DFT results

According to r2SCAN meta-GGA, Mn6GeSi (P4/mmm) has an ε2^inter(0.5 eV) of 68, an ε2^inter(0.75 eV) of 58, an ε2^inter(1 eV) of 49, an ε2^inter(1.25 eV) of 38, an ε2^inter(1.5 eV) of 27 and an ε2^inter(2 eV) of 24.